barium magnesium disilicate in C2/c, N-for-O substitution, at (0, 0.33, 0.25) on a 4e lattice site
functional: r²SCAN with HSE06 band edges
N$_{unpaired}$ (q = +1): 2
N$_{unpaired}$ (q = 0): 1
N$_{unpaired}$ (q = -1): 0.00

Sr$_{4}$RhTaO$_{8}$ in Cmmm, Li-for-Sr substitution, Wyckoff 4j, x = 0, y = 0.15, z = 0.5
functional: r²SCAN with HSE06 band edges
remark: further charges may be stable
N$_{unpaired}$ (q = 0): 1
N$_{unpaired}$ (q = -1): 0.00

andalusite (Al$_{2}$SiO$_{5}$), Mg-for-Al substitution, at (0, 0, 0.24) on a 4e lattice site
functional: r²SCAN with HSE06 band edges
remark: further charges may be stable
N$_{unpaired}$ (q = 0): 1
N$_{unpaired}$ (q = -1): 0.00

Mg$_{3}$CdTe$_{4}$ in P$\bar{4}$3m, N-for-Te substitution
functional: r²SCAN+rVV10 with HSE06 band edges
remark: further charges may be stable
N$_{unpaired}$ (q = 0): 1
N$_{unpaired}$ (q = -1): 0.00

Cu$_{2}$MoSe$_{4}$ in P$\bar{4}$2m, N-for-Se substitution
functional: r²SCAN+rVV10 with HSE06 band edges
N$_{unpaired}$ (q = 0): 1
N$_{unpaired}$ (q = -1): 0.00

alpha-zirconium tungstate, H at an interstitial site
functional: r²SCAN with HSE06 band edges
N$_{unpaired}$ (q = +1): 0.00
N$_{unpaired}$ (q = 0): 1
N$_{unpaired}$ (q = -1): 0.00

Sr2CaP2 in Ibam, O on P's site
functional: r²SCAN+rVV10 with HSE06 band edges
N$_{unpaired}$ (q = +1): 0.00
N$_{unpaired}$ (q = 0): 1
N$_{unpaired}$ (q = -1): 0.00

Hg$_{2}$GeSiAs$_{4}$ in I$\bar{4}$, Co-for-Ge substitution
functional: r²SCAN+rVV10 with HSE06 band edges
remark: further charges may be stable
N$_{unpaired}$ (q = -1): 2

Ag$_{2}$Ga$_{2}$SeS$_{3}$ in C2, N-for-S substitution, at (0, 0.27, 0.5) on the 2b Wyckoff position
functional: r²SCAN with HSE06 band edges
remark: further charges may be stable
N$_{unpaired}$ (q = 0): 1
N$_{unpaired}$ (q = -1): 0.00

BaCO3 in Pmmn, Ba vacancy
functional: r²SCAN with HSE06 band edges
N$_{unpaired}$ (q = 0): 0.00
N$_{unpaired}$ (q = -1): 1
N$_{unpaired}$ (q = -2): 0.00

Li$_{2}$MgBr$_{4}$ in Cmmm, native Br interstitial
functional: r²SCAN with HSE06 band edges
N$_{unpaired}$ (q = +1): 0.00
N$_{unpaired}$ (q = 0): 1
N$_{unpaired}$ (q = -1): 0.00

SrNb2O6 in P21/c, Nb on Sr's site
functional: r²SCAN with HSE06 band edges
remark: further charges may be stable
N$_{unpaired}$ (q = +3): 0.00
N$_{unpaired}$ (q = +2): 1
N$_{unpaired}$ (q = +1): 0.00

lanthanum orthoantimonate in P2$_{1}$/c, native La interstitial
functional: r²SCAN with HSE06 band edges
N$_{unpaired}$ (q = +3): 0.00
N$_{unpaired}$ (q = +2): 1
N$_{unpaired}$ (q = +1): 0.00

BaAlNbO5 in C2/c, Al on Nb's site
functional: r²SCAN with HSE06 band edges
N$_{unpaired}$ (q = +1): 1
N$_{unpaired}$ (q = 0): 0.00
N$_{unpaired}$ (q = -1): 1
N$_{unpaired}$ (q = -2): 0.00

K$_{8}$At$_{5}$Br$_{3}$ in R$\bar{3}$m, O-for-Br substitution
functional: r²SCAN+rVV10 with HSE06 band edges
N$_{unpaired}$ (q = +1): 0.00
N$_{unpaired}$ (q = 0): 1
N$_{unpaired}$ (q = -1): 0.00

wurtzite AlN in P63mc, interstitial Pd
functional: r²SCAN with HSE06 band edges
N$_{unpaired}$ (q = +4): 0.00
N$_{unpaired}$ (q = +3): 1
N$_{unpaired}$ (q = +2): 2
N$_{unpaired}$ (q = +1): 1
N$_{unpaired}$ (q = 0): 0.00
N$_{unpaired}$ (q = -1): 1